Simulation summary

Ba3Mn2ScO9 (P63/mmc, hexagonal) was studied in r2SCAN+U, where its convex hull distance ΔE_hull equals 4 meV per atom, its total density of states (TDOS) at E_F equals 0.38 per eV per atom, its bare electronic specific heat coefficient γ equals 13.3 mJ/(mol K²) and its mass density equals 5.92 g cm⁻³.
Within r2SCAN, CaNiIrGe2 (I-4m2) is found to have a convex hull distance ΔE_hull of 28 meV per atom, an energy of cohesion of 4.94 eV per atom, a total density of states (TDOS) at E_F of 0.41 per eV per atom, a bare electronic specific heat coefficient γ of 4.90 mJ/(mol K²), a mass density of 8.42 g cm⁻³ and a formation energy per atom including spin-orbit coupling of -0.613 eV per atom.
Within r2SCAN+rVV10, La4As3 (I-43d, cubic) is found to have a convex hull distance ΔE_hull of 21 meV per atom, an energy of cohesion of 5.28 eV per atom, a total density of states (TDOS) at E_F of 1.05 per eV per atom, a bare electronic specific heat coefficient γ of 17.43 mJ/(mol K²) and a mass density of 6.70 g cm⁻³.
Within r2SCAN, Mn2Pd7Au3 (Fmmm, orthorhombic) is found to have a convex hull distance ΔE_hull of 10 meV per atom, an energy of cohesion of 4.08 eV per atom, a total density of states (TDOS) at E_F of 0.53 per eV per atom, a bare electronic specific heat coefficient γ of 15.0 mJ/(mol K²), a mass density of 12.87 g cm⁻³ and a formation energy per atom including spin-orbit coupling of -0.297 eV per atom.
La4IrAg3 (P4/mmm, tetragonal) was studied in r2SCAN, where its convex hull distance ΔE_hull equals 65 meV per atom, its energy of cohesion equals 4.31 eV per atom, its total density of states (TDOS) at E_F equals 0.85 per eV per atom, its bare electronic specific heat coefficient γ equals 16.00 mJ/(mol K²), its mass density equals 8.40 g cm⁻³ and its formation energy per atom including spin-orbit coupling equals -0.370 eV per atom.
Co3GaAl2 (P4/mmm) was studied in r2SCAN, where its heat capacity at constant volume (50 K) equals 13.8 J/(mol K), its heat capacity at constant volume (100 K) equals 60.0 J/(mol K), its heat capacity at constant volume (200 K) equals 113.4 J/(mol K), its heat capacity at constant volume (298 K) equals 131.4 J/(mol K), its heat capacity at constant volume (600 K) equals 144.6 J/(mol K) and its heat capacity at constant volume (1000 K) equals 147.6 J/(mol K).
Within r2SCAN+rVV10, Sr3InO (C2/m, monoclinic) is found to have a convex hull distance ΔE_hull of 151 meV per atom, an energy of cohesion of 3.61 eV per atom, a total density of states (TDOS) at E_F of 0.44 per eV per atom, a bare electronic specific heat coefficient γ of 5.15 mJ/(mol K²) and a mass density of 3.85 g cm⁻³.
Within r2SCAN, delta-molybdenum mononitride (MoN) (P63mc, hexagonal) is found to have a convex hull distance ΔE_hull of 33 meV per atom, an energy of cohesion of 5.72 eV per atom, a total density of states (TDOS) at E_F of 0.34 per eV per atom, a bare electronic specific heat coefficient γ of 1.60 mJ/(mol K²) and a mass density of 9.09 g cm⁻³. Experiment gives MoN (phase not stated) a density of 9180 kg/m³, or 9.18 g/cm³.
Within r2SCAN, Y3Co6Ga2 (Im-3m, cubic) is found to have a convex hull distance ΔE_hull of 75 meV per atom, an energy of cohesion of 4.48 eV per atom, a total density of states (TDOS) at E_F of 0.97 per eV per atom, a bare electronic specific heat coefficient γ of 25.3 mJ/(mol K²) and a mass density of 7.17 g cm⁻³.
Within PBEsol+DMFT, Cr2FeAl (Pmmm, orthorhombic) is found to have an electronic specific heat coefficient of 16.872 mJ/(mol K²).
Ga5As3S3 (Pmm2, orthorhombic) was studied in r2SCAN, where its heat capacity at constant volume (50 K) equals 69 J/(mol K), its heat capacity at constant volume (100 K) equals 150 J/(mol K), its heat capacity at constant volume (200 K) equals 226 J/(mol K), its heat capacity at constant volume (298 K) equals 250 J/(mol K), its heat capacity at constant volume (600 K) equals 268 J/(mol K) and its heat capacity at constant volume (1000 K) equals 272 J/(mol K).
Within PBEsol+DMFT, the (010) YScFe2CGe2 surface (Cm, monoclinic) (7.7 Å thick film) is found to have an electronic specific heat coefficient of 24.829 mJ/(mol K²).
Ni9Pt2Sb (P4/mmm, tetragonal) was studied in r2SCAN, where its convex hull distance ΔE_hull equals 36 meV per atom, its energy of cohesion equals 4.72 eV per atom, its total density of states (TDOS) at E_F equals 1.12 per eV per atom, its bare electronic specific heat coefficient γ equals 31.8 mJ/(mol K²), its mass density equals 11.89 g cm⁻³ and its formation energy per atom including spin-orbit coupling equals -0.073 eV per atom.
NaNiTiS4 (Cm, monoclinic) (2.5 GPa) was studied in PBEsol+DMFT, where its electronic specific heat coefficient equals 9.387 mJ/(mol K²).
gamma-nickel (Ni) was studied in PBEsol+DMFT, where its electronic specific heat coefficient equals 21.87 mJ/(mol K²). Measurements on it find a Sommerfeld coefficient of 7.3 mJ/(mol K²) (below 5 K).
VH (vanadium monohydride) (Cccm, orthorhombic) was studied in PBEsol+DMFT, where its electronic specific heat coefficient equals 1.904 mJ/(mol K²).
Zr3Al (Pmmn, orthorhombic) was studied in r2SCAN, where its convex hull distance ΔE_hull equals 39 meV per atom, its energy of cohesion equals 5.44 eV per atom, its total density of states (TDOS) at E_F equals 0.78 per eV per atom, its bare electronic specific heat coefficient γ equals 7.32 mJ/(mol K²) and its mass density equals 5.88 g cm⁻³. Measurements on Zr3Al (Pm-3m) find a density of 5.971 g/cm³ (X-ray density).
La3Ge4Si2 (C2/m) was studied in r2SCAN, where its convex hull distance ΔE_hull equals 69 meV per atom, its energy of cohesion equals 4.75 eV per atom, its total density of states (TDOS) at E_F equals 0.61 per eV per atom, its bare electronic specific heat coefficient γ equals 12.87 mJ/(mol K²) and its mass density equals 6.04 g cm⁻³.
Within r2SCAN+rVV10, Sr2RhIrSi2 (P-4m2, tetragonal) is found to have a convex hull distance ΔE_hull of 0.0 meV per atom, an energy of cohesion of 5.31 eV per atom, a total density of states (TDOS) at E_F of 0.43 per eV per atom, a bare electronic specific heat coefficient γ of 6.12 mJ/(mol K²), a mass density of 6.02 g cm⁻³ and a formation energy per atom including spin-orbit coupling of -0.814 eV per atom.
Within r2SCAN+rVV10, AsF5 (arsenic pentafluoride) (P63/mmc, hexagonal) is found to have a phonon contribution to the entropy (T = 50 K) of 37.2 J/(mol K), a phonon contribution to the entropy (T = 100 K) of 75.0 J/(mol K), a phonon contribution to the entropy (T = 200 K) of 129.6 J/(mol K), a phonon contribution to the entropy (T = 298 K) of 171.0 J/(mol K), a phonon contribution to the entropy (T = 600 K) of 259.8 J/(mol K) and a phonon contribution to the entropy (T = 1000 K) of 332.4 J/(mol K).
Within r2SCAN, SrScIn2 (P4/mmm) is found to have a convex hull distance ΔE_hull of 49 meV per atom, an energy of cohesion of 3.17 eV per atom, a total density of states (TDOS) at E_F of 0.58 per eV per atom, a bare electronic specific heat coefficient γ of 5.52 mJ/(mol K²) and a mass density of 5.51 g cm⁻³.
Mg7InGa5 (Imm2) was studied in r2SCAN, where its convex hull distance ΔE_hull equals 106 meV per atom, its energy of cohesion equals 2.26 eV per atom, its total density of states (TDOS) at E_F equals 0.36 per eV per atom, its bare electronic specific heat coefficient γ equals 11.2 mJ/(mol K²) and its mass density equals 3.96 g cm⁻³.
Ba3LaIr2O9 (C2/c) was studied in r2SCAN, where its convex hull distance ΔE_hull equals 0.0 meV per atom, its energy of cohesion equals 5.63 eV per atom, its total density of states (TDOS) at E_F equals 0.29 per eV per atom, its bare electronic specific heat coefficient γ equals 10.3 mJ/(mol K²), its mass density equals 7.76 g cm⁻³ and its formation energy per atom including spin-orbit coupling equals -2.319 eV per atom.
Within r2SCAN, SrAl2Te4 (I422, tetragonal) is found to have a S(298.15 K) of 286.09 J/(mol K).
Within r2SCAN, Zr2Co2Ag (P4/mbm, tetragonal) is found to have a convex hull distance ΔE_hull of 94 meV per atom, an energy of cohesion of 4.90 eV per atom, a total density of states (TDOS) at E_F of 0.68 per eV per atom, a bare electronic specific heat coefficient γ of 8.05 mJ/(mol K²) and a mass density of 8.13 g cm⁻³.
Within r2SCAN, CaNi4As2 (R-3m) is found to have a convex hull distance ΔE_hull of 38 meV per atom, an energy of cohesion of 4.29 eV per atom, a total density of states (TDOS) at E_F of 0.64 per eV per atom, a bare electronic specific heat coefficient γ of 10.57 mJ/(mol K²) and a mass density of 6.88 g cm⁻³.
Within r2SCAN, In6Al7 (R-3m) is found to have a convex hull distance ΔE_hull of 138 meV per atom, an energy of cohesion of 2.90 eV per atom, a total density of states (TDOS) at E_F of 0.39 per eV per atom, a bare electronic specific heat coefficient γ of 12.1 mJ/(mol K²) and a mass density of 5.37 g cm⁻³.
TlErTe2 (R-3m) was studied in r2SCAN+rVV10, where its heat capacity at constant volume (50 K) equals 63.6 J/(mol K), its heat capacity at constant volume (100 K) equals 87.6 J/(mol K), its heat capacity at constant volume (200 K) equals 96.4 J/(mol K), its heat capacity at constant volume (298 K) equals 98.4 J/(mol K), its heat capacity at constant volume (600 K) equals 99.2 J/(mol K) and its heat capacity at constant volume (1000 K) equals 99.6 J/(mol K).
Within PBEsol+DMFT, Ba6Co2NiGe3 (Cm, monoclinic) is found to have an electronic specific heat coefficient of 36.17 mJ/(mol K²).
Mn2Ir (Cmmm) was studied in r2SCAN, harmonic, at constant volume, where its harmonic heat capacity C_V at 298 K (r2SCAN) equals 69.9 J/(mol K).
Mg2Ga2Al (P4/mbm, tetragonal) was studied in r2SCAN, where its convex hull distance ΔE_hull equals 43 meV per atom, its energy of cohesion equals 2.64 eV per atom, its total density of states (TDOS) at E_F equals 0.34 per eV per atom, its bare electronic specific heat coefficient γ equals 4.05 mJ/(mol K²) and its mass density equals 3.78 g cm⁻³.
Y6NiIr5 (Cmmm, orthorhombic) was studied in r2SCAN, where its convex hull distance ΔE_hull equals 30 meV per atom, its energy of cohesion equals 6.20 eV per atom, its total density of states (TDOS) at E_F equals 0.37 per eV per atom, its bare electronic specific heat coefficient γ equals 10.6 mJ/(mol K²), its mass density equals 10.83 g cm⁻³ and its formation energy per atom including spin-orbit coupling equals -0.761 eV per atom.